With r2SCAN + SOC, we obtain for electrons in LiY3Si2O8F2 (C2/c) a S at carrier concentration 1e+18 cm⁻³ and T = 900 K of -675 uV/K, a S at carrier concentration 1e+19 cm⁻³ and T = 900 K of -478 uV/K, a S at carrier concentration 1e+20 cm⁻³ and T = 900 K of -285 uV/K and a S at carrier concentration 1e+21 cm⁻³ and T = 900 K of -121 uV/K.
With HSE06+D3(BJ), we obtain for Ge3H10Cl2N2O4 (P-1) a ΔE_f of -0.06 eV per atom.
With DFT-r2SCAN, we obtain for Cr3Mn5 (Cmmm) an imaginary part of the interband dielectric function at 3 eV of 14 and an imaginary part of the interband dielectric function at 5 eV of 11.
With DFT-r2SCAN, we obtain for CaY2Mg3 (P4/mmm) an electric field gradient V_zz at Ca of -1.09 ×10²¹ V/m², an EFG asymmetry parameter η at the Ca site of 0.00, a magnitude of the Ca quadrupole coupling constant of 1.07 MHz, a maximum calcium nuclear quadrupole resonance (NQR) frequency of 0.230 MHz, an electric field gradient V_zz at Y of 1.79 ×10²¹ V/m² and an EFG asymmetry parameter η at the Y site of 0.00.